## BeZnSnGeP₄ [Aem2]
vdW-DF2 results
remark: doubtful: it includes the strain energy of another functional's geometry
energy relative to the I-4 order: 26.98 meV/atom